Simulation summary

rVV10 predicts that C6H6In2F2O4 (P-1) has a bulk modulus of 26 GPa.

r²SCAN predicts that SiSr₂Zn (P2₁/m, No. 11) has a resistivity times mean free path along worst axis of 591 ×10⁻¹⁶ Ω m².

r²SCAN gives Pt2Si (I4/mmm) a mean linear thermal expansion at 300 K in the full quasi-harmonic approximation by r2SCAN of 8.6 10⁻⁶/K and a share of the positive part of the expansion at 300 K that modes with a negative Grüneisen parameter cancel, by r2SCAN of 0.00 %.

HSE predicts that the point defect Te_{Zn} in MgTe₃Zn₂ (Cc, No. 9) (site 4a at 0.0 0.25 0.5) has a transition level above valence band (+2/+1) of 0.21 eV, a transition level below conduction band (+2/+1) of 2.37 eV, a transition level above valence band (+1/0) of 0.59 eV, a transition level below conduction band (+1/0) of 2.00 eV, a transition level above valence band (0/-1) of 1.57 eV and a transition level below conduction band (0/-1) of 1.01 eV.

PET-OMAD-S (machine-learned potential) gives Au₄CaPt₂ (I4/mmm, No. 139) a volume of 18.1 Å³ per atom.

r²SCAN + SOC gives CdSe₂Zn (P3m1, No. 156) a undoped Seebeck coefficient with scattering by density of states (600 K) of -971 μV/K and a undoped Seebeck coefficient with scattering by density of states (900 K) of -648 μV/K.

r²SCAN+U gives CuMgMn₃O₈ (C2/m, No. 12) a site moments (Cu) of -0.95 μB.

r²SCAN predicts that a (102) slab of AsGdOZn (P4/nmm, No. 129) (ZnO termination above As, from the bulk band edges) has a surface electron affinity of 2.81 eV.

r²SCAN + SOC gives AuLaOSe (P2₁, No. 4) a valence spin splitting of 93 meV, a valence spin splitting coefficient α of 0.67 eV Å, a conduction spin splitting of 7 meV and a conduction spin splitting coefficient α of 0.22 eV Å.

r²SCAN with HSE06 band edges predicts that the point defect P_{As} in AsCdPSi (Cc, No. 9) (in the growth that favours it most) has a formation energy with Fermi level in mid gap of 0.03 eV.

AM05 gives LaAgPt2Al2 (Cccm) a volume of 18.4 Å³ per atom.

r²SCAN predicts that K₂(HCO₃)F·H₂O (P2₁/m, No. 11) has an elastic constant (C11) of 58.0 GPa, an elastic constant (C12) of 19.7 GPa, an elastic constant (C13) of 23.9 GPa, an elastic constant (C22) of 38.2 GPa, an elastic constant (C23) of 13.5 GPa and an elastic constant (C33) of 55.6 GPa.

HSE predicts that CuCoP2O7 (P1) has a sizes of the largest moments within atomic spheres (Co) of 2.58 μB and a sizes of the largest moments within atomic spheres (Cu) of 0.80 μB.

LDA gives FeNiY₃ (C2/m, No. 12) a density of 6.08 g/cm³, an energy above competing phases of 55 meV/atom and a states at Fermi level of 1.12 per eV per atom.

r²SCAN predicts that InPdRhTi (I4̄m2, No. 119) has a bulk modulus of 177 GPa.

r²SCAN gives CoErSb (F4̄3m, No. 216) a formation energy of -0.62 eV per atom.

r²SCAN with HSE06 band edges gives the point defect Mg_{Y} in AlO₆TeY (P3̄1c, No. 163) (remark: further charges may be stable) a transition level above valence band (0/-1) of 1.50 eV and a transition level below conduction band (0/-1) of 4.14 eV.

OFR2 gives a free-standing 2D crystal of arsenic (As) (P3̄m1, No. 164) (2 layers) a calculated band gap of 1.04 eV. Measurements on bulk As (amorphous) find a band gap of 1.18 eV (300 K).

HSE gives YCuSnS3 (P21/m) an electronic permittivity of 7.47, a refractive index of 2.73, a birefringence of 0.101, a reflectance below the gap of 0.216 and an electronic polarisability of 21.6 Å³ per formula unit.

r²SCAN+rVV10 predicts that CrGeIn₂Se₆ (C2/c, No. 15) has a mean Bader charge (In) of 1.14 e, a mean Bader charge (Cr) of 1.27 e, a mean Bader charge (Ge) of 0.90 e and a mean Bader charge (Se) of -0.74 e.

r²SCAN gives Ca₂CuRh (Amm2, No. 38) a field gradient Vzz (Rh) of 2.28 ×10²¹ V/m², a field gradient's asymmetry (Rh) of 0.22, a field gradient Vzz (Cu) of -4.28 ×10²¹ V/m², a field gradient's asymmetry (Cu) of 0.73, a quadrupole coupling size (Cu) of 22.8 MHz and a highest NQR line (Cu) of 12.3 MHz.

HSE predicts that Ga₂O₉SbSr₃ (P3̄m1, No. 164) has a calculated band gap of 0.00 eV.

r²SCAN gives Ba3Sr4O7 (Immm) a static dielectric constant of 36.6.

r²SCAN+rVV10 predicts that C19H11F3FeO4 (P-1) has a volume of 10.6 Å³ per atom.